crystal  symmetry  functional  remark  magnetic moment [μB/formula unit]
FeTaO4  F222, no. 22  AM05  -  0.00
Rb2LiAgCl6  I4/mmm, no. 139  HSEsol  -  0.00
TiMnGaC  P-3m1, no. 164  DFT-r2SCAN  -  0.00
PuGa2  P6/mmm  vdW-DF-cx  -  5.53
Be2(SCN)2S  P-3m1  r²SCAN+rVV10  -  0.00
KEuPd5Zn5  Cmm2  revPBE+U  another spin order may be lower  7.17
SrIrRhO6  P312, no. 149  DFT (LDA)  -  0.00
Be2PoTe  P-4m2, no. 115  r²SCAN+rVV10  -  0.00
AuAl16Ti7O40  Fmm2, no. 42  DFT-r2SCAN  the magnetic order is undecided  1.00
Mn4STe3  R3m, no. 160  AM05  not the ground state  19.82
TlAgO2F2  P-1, no. 2  DFT-r2SCAN  -  0.00
BaSr2Sn3O9  C2, no. 5  r²SCAN+rVV10  -  0.00